Computed values

formula  space group  method  result
ScGe  Pnma  r2SCAN meta-GGA  R at λ = 450 nm 42 %; R at λ = 550 nm 45 %; R at λ = 633 nm 43 %; R at λ = 650 nm 43 %
K3PuO4(OH)2·2H2O  P21/c  r2SCAN meta-GGA  ΔHf -1.7 eV atom⁻¹